Formula  Method  Remark  Electron barrier [eV]  Hole barrier [eV]
amorphous La0.6Ga0.4O1.5 on monolayer WS2  r2SCAN with hybrid band edges  a learned potential made the glass; this method failed its lab check  2.59  0.679